Calculated properties

[r2SCAN shifted to the HSE06 gap] K4La3BiO8 (R-3m): long-wavelength index of refraction = 1.96, high-frequency relative permittivity = 3.84, n(589 nm) = 2.01, long-wavelength refractive-index anisotropy = 0.124, 589 nm birefringence = 0.136, Vd = 25
[r2SCAN+rVV10 shifted to the HSE06 gap] C24H24MnN6O4 (P-1): long-wavelength index of refraction = 1.74, high-frequency relative permittivity = 3.04, n(589 nm) = 1.78, long-wavelength refractive-index anisotropy = 0.232, 589 nm birefringence = 0.251, Vd = 27
[r2SCAN shifted to the HSE06 gap with spin–orbit coupling] Sr2PoO4 (Pbam, no. 55): long-wavelength index of refraction = 2.22, high-frequency relative permittivity = 4.95, n(589 nm) = 2.38, long-wavelength refractive-index anisotropy = 0.122, 589 nm birefringence = 0.117, direct absorption edge (α = 1 μm⁻¹) = 2.52 eV
[r2SCAN+rVV10 shifted to the HSE06 gap] ordered Mg0.5Cd0.5Se (P3m1, no. 156): long-wavelength index of refraction = 2.50, high-frequency relative permittivity = 6.25, n(589 nm) = 2.80, long-wavelength refractive-index anisotropy = 0.140, 589 nm birefringence = 0.188, direct absorption edge (α = 1 μm⁻¹) = 2.05 eV
[r2SCAN shifted to the HSE06 gap] cubic aluminum arsenide: long-wavelength index of refraction = 2.84, high-frequency relative permittivity = 8.08, n(589 nm) = 3.09, direct absorption edge (α = 1 μm⁻¹) = 2.92 eV, calculated energy difference ΔE (absorption onset minus band gap) = 0.82 eV, direct absorption edge (α = 10 μm⁻¹) = 3.70 eV [experiment: refractive index = 3.2 (zincblende, 298 K), electronic permittivity = 8.16 (300 K)]
[r2SCAN+U+rVV10 shifted to the HSE06 gap] CsPbMn2Cl8 (P-3): long-wavelength index of refraction = 2.43, high-frequency relative permittivity = 5.91, n(589 nm) = 1.75, long-wavelength refractive-index anisotropy = 0.299, 589 nm birefringence = 0.286, direct absorption edge (α = 1 μm⁻¹) = 0.82 eV
[r2SCAN shifted to the HSE06 gap] RbBi(SeO4)2 (P-3, no. 147): long-wavelength index of refraction = 1.77, high-frequency relative permittivity = 3.13, n(589 nm) = 1.81, long-wavelength refractive-index anisotropy = 0.045, 589 nm birefringence = 0.048, Vd = 31
[r2SCAN+rVV10 shifted to the HSE06 gap] ZnCl2 (I-42d): long-wavelength index of refraction = 1.76, high-frequency relative permittivity = 3.08, n(589 nm) = 1.78, long-wavelength refractive-index anisotropy = 0.001, 589 nm birefringence = 0.001, Vd = 43 [experiment: refractive index = 1.713 (α, at 589 nm, higher of two principal indices)]